Computed values

When CdAsP (space group I212121, #24) is calculated with PBEsol, with HSE06's band energies, the acoustic-phonon contribution to the hole resistivity, to the nearest 5% is 5 %, the hole momentum relaxation time is 36 fs, the mobility of holes along the most favourable axis, computed using full matrix elements is 130 cm²/(V s), the absolute value of the Seebeck coefficient S at p = 10¹⁸ cm⁻³ (p-type, same model) is 480 μV/K, the hole density-of-states effective mass (HSE06 bands) is 0.86 m_e and the hole mobility weighted by the density-of-states effective mass to the power 3/2 is 88 cm²/(V s). We ran PBEsol, with HSE06's band energies on chalcopyrite BeGeP2 and found that its acoustic-phonon contribution to the hole resistivity, to the nearest 5% is 20 %, its hole momentum relaxation time is 100 fs, its c-axis hole mobility (tetragonal, trigonal or hexagonal crystal) is 380 cm²/(V s), its mobility of holes along the most favourable axis, computed using full matrix elements is 430 cm²/(V s), its absolute value of the Seebeck coefficient S at p = 10¹⁸ cm⁻³ (p-type, same model) is 420 μV/K and its hole density-of-states effective mass (HSE06 bands) is 0.63 m_e.